We ran r2SCAN+rVV10 on Cs4AuI3 (Cmmm) and found that its volume of the unit cell (16 atoms) is 862.7 Å³ and its volume per atom is 53.92 Å³.

We ran r2SCAN meta-GGA on FeRh2Sn (I4/mmm) and found that its volume of the unit cell (8 atoms) is 119.5 Å³.

We ran SevenNet-0 (machine-learned potential) on trigonal ScCu2InO4 (P312, trigonal) and found that its volume of the unit cell is 328.2 Å³ and its number of formula units Z is 3.

We ran MACE-MPA-0 (machine-learned potential) on trigonal NiPtAsI (P3m1, trigonal) and found that its volume of the unit cell is 79.55 Å³ and its number of formula units Z is 1.

When tetragonal Ba2TiSnO6 (P4/mmm, tetragonal) is calculated with rigid-ion Morse (force field), the volume of the unit cell (10 atoms) is 134.1 Å³ and the volume per atom is 13.41 Å³.

When orthorhombic ScIrSeS2 (Pnma, orthorhombic) is calculated with r2SCAN meta-GGA, the volume of the unit cell is 354.8 Å³ and the number of formula units Z is 4.

We ran r2SCAN+D3(BJ) on monoclinic MoW2VSe5Te3 (Pm, monoclinic) and found that its volume of the unit cell is 268.3 Å³ and its number of atoms in the cell is 12.

We ran r2SCAN+rVV10 on BiTaO4 (I41/a) and found that its volume of the unit cell is 316.7 Å³ and its number of formula units Z is 4.

When Ti2V2O7 (P-1) is calculated with r2SCAN+U, the volume of the unit cell (22 atoms) is 230.3 Å³.

When monoclinic ScHf2TiTe2 (C2/m, monoclinic) is calculated with r2SCAN+rVV10, the volume of the unit cell (24 atoms) is 566.9 Å³ and the volume per atom is 23.62 Å³.

We ran MACE-MPA-0 (machine-learned potential) on RhCo (P-6m2) and found that its volume of the unit cell (2 atoms) is 25.79 Å³ and its volume per atom is 12.89 Å³.

We ran r2SCAN+rVV10 on monoclinic PtI3Cl (Cc, monoclinic) and found that its volume of the unit cell is 666.0 Å³, its number of formula units Z is 4 and its volume per atom is 33.30 Å³.